Nb2PdS6 (C2/m); r2SCAN + spin-orbit coupling (remark: The undoped crystal's own electrons and holes change the coefficient by 10 μV/K or more up to 10²⁰ per cm³ at 300 K, up to 10²⁰ at 600 K and up to 10²¹ at 900 K, and the second set's often at heavier doping and lower temperature too. Those values, of which some even have their sign reversed, hang on the overlap, and on giving electrons and holes the same relaxation time. r2SCAN can close a real gap. HSE06 gives these bands a gap of 0.01 eV); undoped thermopower S at room temperature with relaxation time inversely proportional to the DOS 10 uV/K; undoped thermopower S at 600 K with relaxation time inversely proportional to the DOS 28 uV/K; undoped thermopower S at 900 K with relaxation time inversely proportional to the DOS 29 uV/K
rhombohedral MnHfO3 (R-3); MACE-MPA-0 (machine-learned potential); min. optical phonon freq. at Γ (imag. as negative) 109.8 cm-1
orthorhombic YW4O12 (Fmmm); r2SCAN+U; resistivity–mean free path product along the worst axis 60.8 ×10⁻¹⁶ Ω m²
La3AgO6 (P2/m), La on Ag's site; HSE06 hybrid DFT (remark: further charges may be stable); (2+/3+) thermodynamic transition level above the valence band edge 0.54 eV; (2+/3+) thermodynamic transition level below the conduction band edge 1.93 eV; (0/2+) thermodynamic transition level above the valence band edge 0.98 eV; (0/2+) thermodynamic transition level below the conduction band edge 1.48 eV
orthorhombic Sr2Ga2O5 (Pbca); r2SCANh; magnetic moment 0.00 Bohr magnetons per atom
tetragonal TaMnPt2 (I4/mmm); r2SCAN meta-GGA; Pt–Pt nearest-neighbor distance 2.78 Å; first-neighbor distance r(Ta–Mn) 2.78 Å
V14MoAl (Cmmm); r2SCAN meta-GGA; electric field gradient Vzz at Mo 6.54 ×10²¹ V/m²; electric field gradient asymmetry η at the molybdenum nucleus 0.61; magnitude of CQ(Mo) 3.48 MHz; position of the highest-frequency peak in the molybdenum NQR spectrum 0.983 MHz; electric field gradient Vzz at Al -0.46 ×10²¹ V/m²; electric field gradient asymmetry η at the aluminum nucleus 0.10
amorphous Si-Ca-O-N (cation ratio Si:Ca = 56:44, N/(N+O) = 0.37); r2SCAN meta-GGA (remark: a learned potential made the glass); total dielectric constant (electronic + ionic) 10.642
InRuO4 (P2/c), at 300 K; r2SCAN meta-GGA; median free path ℓ of the phonons that carry heat 62 nm; median phonon group velocity (heat-carrying modes) 3.1 km s⁻¹; κ-weighted median phonon relaxation time 18 ps
orthorhombic La2YCuTe5 (Cmc21); r2SCAN+rVV10; elastic constant C11 107 GPa; elastic constant C12 35.1 GPa; elastic constant C13 42.6 GPa; elastic constant C22 83.3 GPa; elastic constant C23 35.6 GPa; elastic constant C33 84.3 GPa
monoclinic C4H8Cl2GeO2 (C2/c); HSE06 hybrid DFT; theoretical band-gap energy 5.22 eV
orthorhombic Ca2Pt4Al3 (Cmce); r2SCAN meta-GGA; Pt 5d orbital occupancy per atom 9.2; DOS-weighted average of E − EF over occupied Pt 5d states -3.65 eV; Al 3p orbital occupancy per atom 2.3; DOS-weighted average of E − EF over occupied Al 3p states -3.70 eV
orthorhombic MnPd7 (Cmmm); r2SCAN meta-GGA; saturation magnetisation μ_0M_s 0.64 T; degree of spin polarisation at the Fermi energy -58 %
orthorhombic MnFeP; r2SCAN meta-GGA; mean Mn Bader volume 10.1 Å³; mean Fe Bader volume 10.3 Å³; mean P Bader volume 14.4 Å³
BaCuS3 (P21); r2SCAN+rVV10; electric field gradient Vzz at Ba 2.74 ×10²¹ V/m²; electric field gradient asymmetry η at the barium nucleus 0.50; magnitude of CQ(Ba) 15.7 MHz; position of the highest-frequency peak in the barium NQR spectrum 8.15 MHz; electric field gradient Vzz at Cu -4.59 ×10²¹ V/m²; electric field gradient asymmetry η at the copper nucleus 0.08
cubic LiSr2(CN2)I3 (Fd-3m); r2SCAN meta-GGA; max. phonon frequency 2091 cm-1; average phonon frequency 288 cm-1; Debye temperature θD from the average phonon frequency 552 K; maximum phonon gap width Δω_max 726 cm-1; energy of zero-point lattice vibrations 53.5 meV/atom; constant-volume specific heat capacity at 298 K 0.316 J/g·K
La2Ir4InSn3 (P-4m2); r2SCAN meta-GGA; resistivity–mean free path product along the worst axis 23.7 ×10⁻¹⁶ Ω m²
rhombohedral RaMoF6 (R-3m), +2% biaxial strain in the (11-20) plane, other dimensions held; DFT (PBEsol); max. atomic spin moment ms 1.678 Bohr magnetons; energy relative to the unstrained structure 2.783 meV/atom; direction-averaged in-plane stress σip (positive for tension) 1.973 GPa
monoclinic BaSrNi (P21/m); r2SCAN+rVV10; DOS(EF) 0.67 per eV per atom
trigonal Ti2Ru3Ga (P-3m1); r2SCAN meta-GGA (remark: metallic, and in good metals electrons carry most of the heat); ratio of bulk modulus to shear modulus 2.25; speed of longitudinal sound waves 6.31 km s⁻¹; transverse elastic wave velocity vt 3.33 km s⁻¹; average sound velocity 3.72 km s⁻¹; ΘD 459 K; amorphous limit of the lattice thermal conductivity 1.2 W m⁻¹ K⁻¹
hexagonal Ni8AgIn3 (P-6m2); r2SCAN meta-GGA (remark: doubtful: it includes the strain energy of another functional's geometry); ΔHf 0.09 eV per atom
trigonal BeRe2O8 (P-3m1); r2SCAN meta-GGA; magnetic moment 0.00 Bohr magnetons per atom
tetragonal Ca3LaSn12 (P4/mmm); r2SCAN meta-GGA; lightness in the CIE L*a*b* color space 92; CIE 1976 a* coordinate -2; colour coordinate b* 5; CIE 1976 a,b chroma 5
SiGe3 covered by a-Mg0.8Al0.2O1.1; dielectric-dependent PBE0 (remark: a learned potential made the glass; this method failed its lab check); theoretical insulator band gap 6.068 eV